DFT results

- Ba2FePtO6 (space group Fm-3m): r²SCAN+U imaginary part of the interband dielectric function at 0.5 eV 1.9, imaginary part of the interband dielectric function at 0.75 eV 0.57, imaginary part of the interband dielectric function at 1 eV 0.43, imaginary part of the interband dielectric function at 1.25 eV 0.96, imaginary part of the interband dielectric function at 1.5 eV 2.2, imaginary part of the interband dielectric function at 2 eV 3.7
- Mo2C (space group Pbcn): PBE+D3 ΔH_f -0.15 eV per atom; vs experiment: formation enthalpy -52.3 kJ/mol (orthorhombic, 298 K)